Crystal & Space group & Method & Unsigned quadrupole coupling constant (QCC) of Na [MHz] & Highest Na NQR frequency [MHz] \\
\hline
CsNaNpTe3 & P21/m & r2SCAN+rVV10 & 0.352 & 0.192 \\